r2SCAN+U run on monoclinic Ca3Fe7O24Si6 in C2, #5 finished: computed Eg (direct) = 1.77 eV
r²SCAN run on orthorhombic Nb12In3Al intermetallic in Pmmm, #47 finished: bare intraband plasma frequency ħω_p = 3.20 eV, smallest eigenvalue of the unscreened plasma frequency tensor = 3.11 eV, first (lowest) plasmon energy = 18.80 eV, −ε′/ε″ (633 nm) = 0.11, solar absorptance of an opaque sample = 37 %, daylight transmission at 10 nm thickness = 19 %
r²SCAN run on Cu3Au-type Au3Li finished: average Bader volume per Li atom = 3.3 Å^3, average Bader volume per Au atom = 20.6 Å^3
r2SCAN+rVV10 run on monoclinic AsP in P2/m, #10 finished: density of electronic states at εF = 0.035 per eV per atom
HSE06+D3 run on monoclinic Cu2CoSe3 (copper cobalt selenide) in Cc, #9 finished: ρ_calc = 5.83 g/cm3
r2SCAN+rVV10 run on BaTh2S5 in P21/c finished: average electron effective mass = 0.88 m0
r2SCAN+rVV10 shifted to the HSE06 gap run on CrSBr in Pmmn finished: computed optical absorption onset relative to Eg = 0.01 eV, ideal solar cell efficiency for a 0.5 μm thick absorber with direct absorption only = 26.8 %
r²SCAN run on murchisite (Cr5S6) in P-31c finished: net magnetization = 0.31 μB per atom [experiment: saturation moment per atom 0.05 μB (ordered NiAs type, maximum value, in ferrimagnetic state above 158 K)]
r2SCANh run on monoclinic Ca2YNbO6 (calcium yttrium niobium oxide) in P21/c, #14 finished: computed Eg (direct) = 4.95 eV, computed Eg (with SOC) = 4.85 eV, ρ_calc = 4.57 g/cm3, ΔE vs. competing phases = 9 meV per atom
r²SCAN run on Y6NiAl2 in P-62m finished: L* = 74, redness (a*) = -2, yellowness (b*) = -2, chroma C* = 3
r²SCAN run on rhombohedral dichromium triselenide in R-3, #148, biaxially strained by -2% in the (0001) plane finished: net magnetization = 1.20 μB per atom
r²SCAN run on MgSiO3 in Pbcn, at 600 K finished: cubic anharmonic force as a percentage of the harmonic force at classical thermal displacements = 19, % of heat-carrying phonon scattering from 4ph processes = 15, tunnelling contribution as a percentage of thermal conductivity = 36
r2SCAN+rVV10 run on orthorhombic LiSrSb (lithium strontium antimonide) in Pnma, #62, (101) facet finished: E_surf = 0.77 J m⁻²
r2SCAN+rVV10 run on tetragonal Ag2MnGaSe4 (silver manganese gallium selenide) in I-4, #82 finished: single-crystal elastic constant C11 = 67.1 GPa, single-crystal elastic constant C12 = 57.5 GPa, single-crystal elastic constant C13 = 53.4 GPa, single-crystal elastic constant C33 = 64.6 GPa, single-crystal elastic constant C44 = 12.5 GPa, single-crystal elastic constant C66 = 17.7 GPa
r2SCAN with HSE06 band edges run on monoclinic CaIn2F8 (calcium indium fluoride) in C2/m, #12, In-on-Ca antisite defect (In(Ca)) finished: donor level (1+/0) above Ev = 6.04 eV, donor level (1+/0) below Ec = 0.86 eV, acceptor level (0/1-) above Ev = 6.13 eV, acceptor level (0/1-) below Ec = 0.77 eV
r²SCAN run on orthorhombic EuIrIn4 intermetallic in Pmma, #51 finished: principal EFG component Vzz at the Eu site = -9.32 ×10²¹ V/m², ηQ(Eu) = 0.89, absolute value of the nuclear quadrupole coupling constant of europium = 203 MHz, Eu NQR frequency ν_NQR (highest line) = 54.8 MHz